First-principles data

Mn2 O8 Rb3 in R3̄m was studied in r2SCAN+U, where its magnetic polarization J equals 0.052 T and its DOS spin polarization at E_F equals 100 %.
Within r2SCAN+rVV10, C12 Li1 in P6/mmm is found to have a mean Bader effective charge Q_B of Li of 0.89 e and a mean Bader effective charge Q_B of C of -0.07 e.
Within r2SCAN with HSE06 band edges, lithium replacing calcium (Li_Ca) in Ca1 O21 P6 Ta2 in C2/m (remark: further charges may be stable) is found to have a ZPL energy for electron capture by the 0 charge state of 2.79 eV, a reorganization energy for electron capture by the q = 0 defect of 1.43 eV, a mean phonon energy ħω for electron capture at q = 0 of 102 meV, a Huang–Rhys factor (lower bound) for electron capture in the 0 charge state of 14.0, a classical CC-diagram barrier to nonradiative electron trapping by a defect of charge 0 of 0.32 eV and an emission peak energy for radiative electron capture in charge state 0 of 1.36 eV.
K1 Mo1 O6 Ta1 in P3 was studied in r2SCAN meta-GGA, where its net magnetization equals 0.00 μB per atom.